DFT results

Ti₂S₃O (Amm2, no. 38) by PBEsol => unit-cell volume 194.1 Å³, number of formula units Z 2
ordered YSc₀.₅In₀.₅N₂ (P4/mmm, no. 123) by r2SCAN+D3(BJ) => unit-cell volume 106.5 Å³, number of atoms in the cell 8
Bi₂Sb₄Se₆Te₃ (C2/m, no. 12) by PET-OMat-S+D3(BJ) (machine-learned potential) => unit-cell volume 863.1 Å³, number of atoms in the cell 30
MgReH₉ (R3, no. 146) by r2SCAN => unit-cell volume (hexagonal axes, Z = 3) 310.9 Å³
Fr₂ZrCdPo₄ (C2, no. 5) by r2SCAN+rVV10 => unit-cell volume 731.7 Å³, number of formula units Z 2
Pt₄GeSi (P4/mmm, no. 123) by SCAN => unit-cell volume 93.30 Å³, number of formula units Z 1
alpha-Zn₂V₂O₇ (C2/c, no. 15) by r2SCAN => unit-cell volume (44 atoms) 579.5 Å³
K2TlSbTe4 (I-42m) by r2SCAN+rVV10 => unit-cell volume 579.0 Å³, number of atoms in the cell 16